DFT results

| crystal | method | remark | result |
|---|---|---|---|
| F-43m AlP(111)A on P21/c La2SiO5(100) | r²SCAN+rVV10 | - | work of separation per unit area 1.47 J/m²; closest atomic contact across the interface 1.83 Å; interfacial dipole 2.38 eV |
| orthorhombic GeS(001)/hexagonal SrIn2P2(0001) interface | r²SCAN+rVV10 | - | work of separation per unit area 0.93 J/m²; closest atomic contact across the interface 2.53 Å; interfacial dipole -0.08 eV |
| orthorhombic ScAlN2(010) [wurtzite (10-10)]/rock-salt NaH(100) interface | r²SCAN+rVV10 | - | work of separation per unit area 1.01 J/m²; closest atomic contact across the interface 2.11 Å; interfacial dipole 0.44 eV |
| cubic ZrRh3(110)/tetragonal CuInS2(110) interface | r²SCAN+rVV10 | this method failed a lab check: work of separation | work of separation per unit area 2.59 J/m² |
| Mo(110) coating on HfN(001) (rock salt structure) | r²SCAN+rVV10 | - | interface separation energy 3.69 J/m²; effective work of adhesion min(W_sep, 2γ_metal) 3.69 J/m²; Young's contact angle 84.6 degrees; interface spacing 2.32 Å |
| cubic BaO(100)/orthorhombic CaTiO3(010) interface | r²SCAN+rVV10 | - | work of separation per unit area 2.61 J/m²; closest atomic contact across the interface 2.02 Å; interfacial dipole -3.23 eV |
| hexagonal LaGa2(10-12)/chalcopyrite ZnSnSb2(100) interface, coincidence cell 2 | r²SCAN+rVV10 | this method failed a lab check: work of separation | work of separation per unit area 1.52 J/m² |
| P-3m1 Ge2As2Te5(0001) on Fm-3m SrS(100) | r²SCAN+rVV10 | - | work of separation per unit area 0.33 J/m²; closest atomic contact across the interface 3.44 Å; interfacial dipole 0.42 eV |
| Pnma BeAl2O4(101) on Cm ScAl3N4(010) [wurtzite (11-20)] | r²SCAN+rVV10 | - | work of separation per unit area 1.91 J/m²; closest atomic contact across the interface 1.62 Å; interfacial dipole 0.622 eV |
| tetragonal Cu2ZnSiTe4(110)/cubic BaSnO3(110) interface, coincidence cell 2 | r²SCAN+rVV10 | - | work of separation per unit area 0.865 J/m²; closest atomic contact across the interface 1.87 Å; interfacial dipole -0.133 eV |
| cubic ScPt3(100)/pyrite-type PdAs2(100) interface | r²SCAN+rVV10 | - | work of separation per unit area 2.66 J/m²; closest atomic contact across the interface 2.36 Å; work function difference (film minus the substrate) -0.52 eV |
| P-3m1 BaMg2Sb2(0001) on R-3m Bi2Te3(0001) | r²SCAN+rVV10 | - | work of separation per unit area 0.37 J/m²; closest atomic contact across the interface 2.92 Å |
| W(110) coating on W2C(101) (ζ-Fe2N structure) | r²SCAN+rVV10 | - | interface separation energy 5.03 J/m²; effective work of adhesion min(W_sep, 2γ_metal) 5.03 J/m²; Young's contact angle 73 degrees; interface spacing 1.52 Å |
| Ni(111) coating on Y2SiO5(−111) (X2 oxyorthosilicate structure) | r²SCAN+rVV10 | this method failed a lab check: a work of adhesion's change between two substrates | interface separation energy 1.21 J/m²; effective work of adhesion min(W_sep, 2γ_metal) 1.21 J/m²; Young's contact angle 121 degrees |
| Au(001) coating on In2O3(0001) (corundum structure) | r²SCAN+rVV10 | this method failed a lab check: a work of adhesion's change between two substrates | interface separation energy 1.12 J/m²; effective work of adhesion min(W_sep, 2γ_metal) 1.12 J/m²; Young's contact angle 102 degrees |
| bcc W(100)/tetragonal Ti4O5(001) interface | r²SCAN+rVV10 | - | work of separation per unit area 3.36 J/m²; closest atomic contact across the interface 2.08 Å |
| hcp Tl(0001)/cubic RuAl(110) interface | r²SCAN+rVV10 | - | work of separation per unit area 2.09 J/m²; closest atomic contact across the interface 2.77 Å; work function difference (film minus the substrate) -1.10 eV |
| Pmn21 TaIrTe4(001) on I4/mmm MoSi2(001) | r²SCAN+rVV10 | - | work of separation per unit area 0.703 J/m²; closest atomic contact across the interface 2.66 Å; work function difference (film minus the substrate) -0.108 eV |
| cubic Sc4C3(100)/tetragonal BiOF(001) interface | r²SCAN+rVV10 | - | work of separation per unit area 1.64 J/m²; closest atomic contact across the interface 1.95 Å; interfacial dipole -1.81 eV |
| hexagonal Ti(0001)/fcc Ni(100) interface, coincidence cell 2 | r²SCAN+rVV10 | - | work of separation per unit area 6.03 J/m²; closest atomic contact across the interface 2.37 Å |
| Fm-3m NaF(100) on P4mm PbTiO3(100) | r²SCAN+rVV10 | - | work of separation per unit area 0.675 J/m²; closest atomic contact across the interface 2.08 Å; interfacial dipole -1.29 eV |
| hexagonal GaS(0001)/6H SiC(0001)B interface | r²SCAN+rVV10 | - | work of separation per unit area 0.51 J/m²; closest atomic contact across the interface 2.36 Å; interfacial dipole -0.77 eV |
| rock-salt KF(100)/tetragonal Rb2HgO2(001) interface | r²SCAN+rVV10 | - | work of separation per unit area 0.234 J/m²; closest atomic contact across the interface 2.74 Å; interfacial dipole 0.622 eV |
| tetragonal AgGaSe2(101)/cuprite Cu2O(110) interface | r²SCAN+rVV10 | - | work of separation per unit area 0.940 J/m²; closest atomic contact across the interface 2.22 Å; interfacial dipole 0.137 eV |